rock-salt vanadium mononitride [Fm-3m, No. 225], at 4 GPa; DFT (PBEsol); density of states within about 0.2 eV of the Fermi level 0.777 states/eV per atom; mean Fermi velocity 4.662 10⁵ m/s
Ca2PtAuP2 [P-6m2, No. 187], +4.5% biaxial strain in the (001) plane, other dimensions held; r2SCAN meta-GGA; density of states within about 0.2 eV of the Fermi level 0.258 states/eV per atom; energy relative to the unstrained cell 42.22 meV/atom; mean in-plane stress, positive in tension 6.672 GPa
PdNi5 [P-6m2, No. 187]; WC; density of states within about 0.2 eV of the Fermi level 2.027 states/eV per atom; spin polarisation near the Fermi level -81.66 %; largest spin moment on one atom 0.731 μB
Ti2SiC [R3m, No. 160]; DFT (PBEsol); density of states within about 0.2 eV of the Fermi level 0.443 states/eV per atom; mean Fermi velocity 4.477 10⁵ m/s; shear modulus (Hill average) 128.9 GPa; Young's modulus (Hill average) 310.2 GPa; elastic constant C11 330.1 GPa; elastic constant C12 78.44 GPa
MoP2 [Cmc21], (100) surface, 7.8 Å film; r2SCAN meta-GGA; density of states within about 0.2 eV of the Fermi level 0.718 states/eV per atom
Cr4Fe3Ni [P-4m2, No. 115]; r2SCAN meta-GGA (remark: doubtful); density of states within about 0.2 eV of the Fermi level 0.975 states/eV per atom; spin polarisation near the Fermi level -24.67 %; largest spin moment on one atom 2.190 μB
BaFe2C2 [I4/mmm, No. 139], +1.5% biaxial strain in the (001) plane; SOGGA; density of states within about 0.2 eV of the Fermi level 0.566 states/eV per atom; energy relative to the unstrained cell 6.685 meV/atom; mean in-plane stress, positive in tension 5.411 GPa
BaZnCd3 [I4mm, No. 107]; r2SCAN+SOC; density of states within about 0.2 eV of the Fermi level 0.651 states/eV per atom
Mo6RhPd [Pm-3, No. 200]; optB88-vdW; density of states within about 0.2 eV of the Fermi level 1.219 states/eV per atom
NbRe2Se2Te4 [P3m1, No. 156]; r2SCAN meta-GGA; density of states within about 0.2 eV of the Fermi level 0.529 states/eV per atom; spin polarisation near the Fermi level 17.20 %; largest spin moment on one atom 0.883 μB
NbCuNi6 [Cmmm, No. 65], at 8 GPa; r2SCAN+SOC; density of states within about 0.2 eV of the Fermi level 0.981 states/eV per atom
MgZn2Ga3 [Cmmm, No. 65]; HSE06 hybrid DFT; density of states within about 0.2 eV of the Fermi level 0.306 states/eV per atom